Simulation summary

* MgZn15Ge16As8P24 (P1): r²SCANh net magnetization 0.0 μ_B/atom
* Mg2MnSe3 (Imm2), spins 120° spiral: HSE06 net magnetization 0.0 μ_B/atom
* Ba4Gd3Y5O15 (Pm): r2SCAN net magnetization 0.0 μ_B/atom
* tetragonal Sr2FeOsO6: r²SCAN+U net magnetization 0.0 μ_B/atom
* Ti8C (Fm-3m): r2SCAN net magnetization 0.0 μ_B/atom
* Ti5C4Bi (P6_3/mmc): r2SCAN net magnetization 0.0 μ_B/atom
* LiCa3RuO6 (R-3c): r2SCAN net magnetization 0.0 μ_B/atom
* Rb3Hf3Ge3TaO16 (R3m): r²SCANh net magnetization 0.0 μ_B/atom
* YbCdP2O7 (P-1): r2SCAN net magnetization 0.0 μ_B/atom
* Ba2CaRuFe2O9 (P-3m1): PBEsol net magnetization 0.7 μ_B/atom
* W18O49 (P2/m): HSE06 net magnetization 0.0 μ_B/atom
* MgFeP4O12 (C2/c): r²SCAN+U net magnetization 0.0 μ_B/atom
* Hf2FeZn (P4/mmm): r2SCAN net magnetization 0.1 μ_B/atom
* Ni7AuGa16S32 (C2/m): r²SCAN+rVV10 net magnetization 0.0 μ_B/atom
* MgLa2Co2 (Cmmm), spins ferromagnetic: SCAN+rVV10 net magnetization 0.4 μ_B/atom
* HfTa3Ir4Sn4 (P-43m): r2SCAN net magnetization 0.0 μ_B/atom
* Cu6TiWTe8 (F-43m): HSE06 net magnetization 0.0 μ_B/atom
* Gd2Pd6In (P-3m1), +1.5% uniaxial strain along [0001]: HSE06 net magnetization 1.6 μ_B/atom
* K2LaUTe4 (P2/m): r²SCAN+rVV10 net magnetization 0.4 μ_B/atom
* RhBi (P4/nmm): optB86b-vdW net magnetization 0.0 μ_B/atom
* GeWO4 (C2/m): HSE06 net magnetization 0.0 μ_B/atom
* Zr6FeTe2 (P-62m): r2SCAN net magnetization 0.1 μ_B/atom
* ZrVSe2Te2 (P2/m), on the lattice of ZrHfSe2Te2: M06-SX net magnetization 0.2 μ_B/atom
* PaMoO4 (I4_1md): r2SCAN net magnetization 0.0 μ_B/atom